DFT results

* Hf2IrCo3 (R-3m): DFT-LDA total magnetic moment per formula unit 2.49 μB
* K2AgMoF6 (Fm-3m): r2SCAN+U (remark: the magnetic order is undecided) total magnetic moment per formula unit 3.0 μB
* NiMnAl2O6 (P-1): r2SCAN+U (remark: the magnetic order is undecided) total magnetic moment per formula unit 0.00 μB
* GdPdBi (F-43m): r2SCAN+D4 (remark: in its own antiferromagnetic order) total magnetic moment per formula unit 0.00 μB
* α-Cu3V2O8 (P-1): HSE06 hybrid DFT (remark: other calculations of this phase find no net moment) total magnetic moment per formula unit 3.00 μB
* Ir4Co5Ni (P-6m2): LDA (VWN) (remark: another spin order may be lower) total magnetic moment per formula unit 8.76 μB
* Cu4Co2SiGeO10 (Cm): GGA-PBEsol (remark: another spin order may be lower) total magnetic moment per formula unit 6.13 μB
* V3Te4 (C2/m): r2SCAN meta-GGA total magnetic moment per formula unit 7.01 μB
* InIrO (P-1): r2SCAN meta-GGA (remark: the magnetic order is undecided) total magnetic moment per formula unit 0.05 μB
* Co4Si3P (R3): r2SCAN meta-GGA total magnetic moment per formula unit 0.00 μB
* TaNbS6 (Pm): GGA-PBE total magnetic moment per formula unit 0.00 μB
* InO (I4/mmm): rev-vdW-DF2 total magnetic moment per formula unit 0.00 μB
* BePdF6 (P4/n): r2SCAN+rVV10 total magnetic moment per formula unit 0.00 μB
* YCu2O4 (C2/c): r2SCAN+U+rVV10 total magnetic moment per formula unit 0.00 μB
* MoReSe4 (P-6m2): LAK (remark: another spin order may be lower) total magnetic moment per formula unit 1.00 μB
* Ca5Si2N6 (C2/m): HSE06 hybrid DFT total magnetic moment per formula unit 0.00 μB
* Cu3NbO4 (Cmmm): r2SCAN+rVV10 total magnetic moment per formula unit 0.00 μB
* Y4MgPt4Sn (P4/mbm): r2SCAN meta-GGA total magnetic moment per formula unit 0.00 μB
* Ta9Re2Ni2C7 (I4/mmm): r2SCAN meta-GGA total magnetic moment per formula unit 0.00 μB
* Cr3B4 (Immm): r2SCAN meta-GGA total magnetic moment per formula unit 0.00 μB
* VFe2B4 (Immm): r2SCAN meta-GGA total magnetic moment per formula unit 0.00 μB
* BaPbSnF6 (P4/nmm): r2SCAN+U total magnetic moment per formula unit 0.00 μB
* CoCuAl2 (P4/mmm): r2SCAN meta-GGA (remark: other calculations of this phase find no net moment) total magnetic moment per formula unit 0.56 μB
* CoNi2Ge (P4/mmm): r2SCAN+rVV10 (remark: other calculations of this phase find no net moment) total magnetic moment per formula unit 1.92 μB
* Ti4Pd15Au (P4/mmm): r2SCAN meta-GGA total magnetic moment per formula unit 0.00 μB
* MnTi4N5 (I4/mmm): r2SCAN meta-GGA total magnetic moment per formula unit 0.00 μB
* Li2AlSn4 (P4/mbm): r2SCAN meta-GGA total magnetic moment per formula unit 0.00 μB
* tulameenite (FePt2Cu): SOGGA (remark: other calculations of this phase find no net moment) total magnetic moment per formula unit 3.41 μB
* Ca2Zn15Al2 (R-3m): r2SCAN meta-GGA total magnetic moment per formula unit 0.00 μB
* HoTiO3Cl (C2/m): r2SCAN+rVV10 (remark: 4f moments left out) total magnetic moment per formula unit 0.00 μB
* tetragonal PdO (P42/mmc): HSE06 hybrid DFT total magnetic moment per formula unit 0.00 μB
* ThTe2 (P-3m1): r2SCAN+D4 total magnetic moment per formula unit 0.00 μB